Calculated properties

Formula	Symmetry	System	Theory	Remark	Result
maricite-type AgMgVO4	-	Vac_V defect, reservoirs: phases into which the host would decompose	r²SCAN with HSE06 band edges	further charges may be stable	formation energy with Fermi level at valence band top (charge +2) 2.88 eV; formation energy with Fermi level at valence band top (charge -1) 5.67 eV; formation energy with Fermi level at valence band top (charge -2) 7.50 eV; formation energy with Fermi level at valence band top (charge -3) 10.09 eV
SrAg(SeO3)2	C2/c	-	DFT (r2SCAN)	-	volume 16.4 Å³/atom
ordered Ba0.6Sr0.2Ca0.2	Cmcm	-	DFT (r2SCAN)	-	bulk modulus 10 GPa
LaAuTe2	P-421m	-	r²SCAN+rVV10 shifted to the HSE06 gap	-	refractive index at 589 nm (across c) 4.17; refractive index at 589 nm (along c) 3.81
Ba2CuZn2P3	P63/mmc	-	DFT (r2SCAN)	-	static dielectric constant 19.9
AgCuFeF6	C2/c	-	r²SCAN+U and HSE06	-	highest polar longitudinal frequency 577 cm-1
ordered Al0.8Ga0.2N	Immm	under biaxial strain of -2.4% in the (001) plane	revPBE0+SOC	-	calculated smallest direct gap 5.486 eV
(110) LaSc2Al3 surface	P4/mmm	9.8 Å thick film	HSE12s+SOC	-	work function 3.13 eV